Calculated properties

stannite Cu₂BeSnS₄, at 300 K
functional: r²SCAN
lattice thermal conductivity: 7.2 W/(m K)
isotopically pure lattice thermal conductivity: 7.3 W/(m K)
lattice thermal conductivity in 100 nm grains: 3.1 W/(m K)
lattice thermal diffusivity: 3.6 mm²/s
isochoric heat capacity: 1.98 MJ/(m³ K)
heat capacity weighted anharmonic linewidth percent of frequency: 2.2

Sm2O2Te (I4/mmm), at 600 K
functional: r²SCAN
lattice thermal conductivity: 2.9 W/(m K)
isotopically pure lattice thermal conductivity: 3.0 W/(m K)
lattice thermal conductivity in 100 nm grains: 2.6 W/(m K)
lattice thermal diffusivity: 1.5 mm²/s
isochoric heat capacity: 1.95 MJ/(m³ K)
heat capacity weighted anharmonic linewidth percent of frequency: 3.5

Al₈C₃N₄ (R-3m), at 300 K
functional: r²SCAN
remark: metallic, and in good metals electrons carry most of the heat; the lattice part leaves out scattering by electrons, so may be too high
lattice thermal conductivity (a): 61 W/(m K)
lattice thermal conductivity (b): 61 W/(m K)
lattice thermal conductivity (c): 35 W/(m K)

Ge3O4 (P42/mbc), at 600 K
functional: r²SCAN
lattice thermal conductivity (a): 3.5 W/(m K)
lattice thermal conductivity (b): 3.5 W/(m K)
lattice thermal conductivity (c): 6.9 W/(m K)

RbLaW2O8 (C2/m), at 600 K
functional: r²SCAN
lattice thermal conductivity: 1.4 W/(m K)
isotopically pure lattice thermal conductivity: 1.4 W/(m K)
lattice thermal conductivity in 100 nm grains: 1.2 W/(m K)
lattice thermal diffusivity: 0.53 mm²/s
isochoric heat capacity: 2.59 MJ/(m³ K)
heat capacity weighted anharmonic linewidth percent of frequency: 5.2

strontium orthoborate (R-3c), at 300 K
functional: r²SCAN
lattice thermal conductivity (a): 1.3 W/(m K)
lattice thermal conductivity (b): 1.3 W/(m K)

BiSbTe3 (R3m), at 300 K
functional: r²SCAN+rVV10
lattice thermal conductivity (a): 1.9 W/(m K)
lattice thermal conductivity (b): 1.9 W/(m K)
lattice thermal conductivity (c): 0.62 W/(m K)
measured: BiSbTe3 (R-3m): thermal conductivity 0.6 W/(m K) (single crystal, in the basal plane, 298 K, lattice part, p-type), thermal conductivity 1 W/(m K) (lattice part, p-type)

CaBiO3 (R3), at 300 K
functional: r²SCAN
lattice thermal conductivity: 3.7 W/(m K)
isotopically pure lattice thermal conductivity: 3.7 W/(m K)
lattice thermal conductivity in 100 nm grains: 2.4 W/(m K)
lattice thermal diffusivity: 1.6 mm²/s
isochoric heat capacity: 2.33 MJ/(m³ K)
heat capacity weighted anharmonic linewidth percent of frequency: 3.5

NiCrTiS4 (Imma), at 300 K
functional: r²SCAN
remark: metallic, and in good metals electrons carry most of the heat; the lattice part leaves out scattering by electrons, so may be too high
lattice thermal conductivity: 6.6 W/(m K)
isotopically pure lattice thermal conductivity: 6.6 W/(m K)
lattice thermal conductivity in 100 nm grains: 3.7 W/(m K)
lattice thermal diffusivity: 3.1 mm²/s
isochoric heat capacity: 2.15 MJ/(m³ K)
heat capacity weighted anharmonic linewidth percent of frequency: 2.2

MgCrF₄ (C2/c), at 600 K
functional: r²SCAN+U
lattice thermal conductivity (a): 3.1 W/(m K)
lattice thermal conductivity (b): 1.3 W/(m K)
lattice thermal conductivity (c): 3.1 W/(m K)

BaGeV₂O₈ (P-3), at 600 K
functional: r²SCAN
lattice thermal conductivity (a): 1.8 W/(m K)
lattice thermal conductivity (b): 1.8 W/(m K)
lattice thermal conductivity (c): 1.1 W/(m K)

Ba₂BiMnS₅ (Cmc2₁), at 300 K
functional: r²SCAN+rVV10
lattice thermal conductivity (a): 2.0 W/(m K)
lattice thermal conductivity (b): 0.65 W/(m K)
lattice thermal conductivity (c): 0.72 W/(m K)